First-principles data

formula; symmetry; functional; energy of formation [eV/atom]
CeNiNpS4; P2_1/m, No. 11; r2SCAN meta-GGA; -1.72